DFT results

Within PBE0, substitutional magnesium on the scandium site next to substitutional silicon on the scandium site in cubic O₃Sc₂ in Ia-3, No. 206 is found to have a (2+/+) CTL above the VBM of 1.08 eV, a (+/0) CTL above the VBM of 1.44 eV and a (0/2-) CTL above the VBM of 5.64 eV.

Within r2SCAN+U, CrDyO₄ in I4₁22, No. 98 is found to have an elastic shear modulus of 52.0 GPa, an E of 139 GPa, a Poisson's ratio ν of 0.34, a mass per unit volume of 5.88 g/cm³, a bulk modulus (K) of 141 GPa and a universal anisotropy index A^U of 2.3.